[r²SCAN] Nb6VPd (I4/mmm): energy above the hull (EAH) = 76 meV per atom, cohesion energy = 5.96 eV atom⁻¹, N(E_F) = 0.87 per eV per atom, unrenormalized Sommerfeld coefficient γ_0 = 16.48 mJ/(mol K²), volumetric mass density = 8.65 g/cm³
[r²SCAN] La3Pd4Si2 (C2/m): energy above the hull (EAH) = 42 meV per atom, cohesion energy = 5.08 eV atom⁻¹, N(E_F) = 0.76 per eV per atom, unrenormalized Sommerfeld coefficient γ_0 = 16.20 mJ/(mol K²), volumetric mass density = 7.53 g/cm³
[r2SCAN+rVV10] melt-quenched amorphous HfO2–ZrO2–Ta2O5–SiO2 (61.6 mol% HfO2, 24.9 mol% ZrO2, 8.1 mol% Ta2O5, 5.4 mol% SiO2) (remark: a learned potential made the glass): vibrational entropy at 300 K = 2.36 k_B per atom, zero-point energy per atom = 70.1 meV per atom
[r²SCAN] Ba2Y3Sn4 (P21/c): energy above the hull (EAH) = 3 meV per atom, cohesion energy = 4.14 eV atom⁻¹, N(E_F) = 0.21 per eV per atom, unrenormalized Sommerfeld coefficient γ_0 = 4.41 mJ/(mol K²), volumetric mass density = 5.73 g/cm³, formation energy with SOC = -0.864 eV atom⁻¹
[PBEsol] ZrNiSi2 (P4/nmm): lowest optical-branch frequency at the BZ center (negative for an imaginary mode) = 147.8 cm⁻¹, direction-averaged CLTE at 300 K = 8.578 ppm/°C, overall Grueneisen parameter (T = 300 K) = 1.469, Cp (300 K) = 91.12 J/(mol K), entropy at 298.15 K = 99.60 J/(mol K)
[r²SCAN] Hf3Ni2AuZn3 (P-62m): energy above the hull (EAH) = 0.0 meV per atom, cohesion energy = 4.48 eV atom⁻¹, N(E_F) = 0.56 per eV per atom, unrenormalized Sommerfeld coefficient γ_0 = 11.88 mJ/(mol K²), volumetric mass density = 12.09 g/cm³, formation energy with SOC = -0.467 eV atom⁻¹
[r2SCAN, harmonic] MgAl2SiN4 (Pc): harmonic vibrational entropy at 298 K from r2SCAN = 81.6 J/(mol K), frequency of the top phonon branch at Γ at the r2SCAN level, ignoring LO-TO splitting = 853 cm⁻¹, r²SCAN minimum phonon frequency (negative if imaginary, otherwise set to 0) = 0 cm⁻¹, minimum optical phonon frequency at q = 0 (r2SCAN, imaginary given as negative) = 225 cm⁻¹, centre of gravity of the r²SCAN vibrational density of states = 531 cm⁻¹, zero-point energy (r2SCAN) = 98.8 meV per atom
[r²SCAN] Zr2Fe3Co (P63/mmc): energy above the hull (EAH) = 17 meV per atom, cohesion energy = 5.23 eV atom⁻¹, N(E_F) = 0.69 per eV per atom, unrenormalized Sommerfeld coefficient γ_0 = 9.72 mJ/(mol K²), volumetric mass density = 7.63 g/cm³
[PBEsol+DMFT] TiSnTaS6 (R3), (0001) in-plane biaxial strain of +1.6%, no out-of-plane cell relaxation: γ = 4.194 mJ/(mol K²)
[r2SCAN+rVV10] amorphous Ge17Se83 (remark: a learned potential made the glass): vibrational entropy at 300 K = 5.06 k_B per atom, zero-point energy per atom = 26.8 meV per atom
[PBEsol+DMFT] Co4AuSn5 (P4/mmm), in the Co4AuGa5 lattice: γ = 15.37 mJ/(mol K²)
[PBEsol+DMFT] Co5Ni (P4/mmm): γ = 79.44 mJ/(mol K²)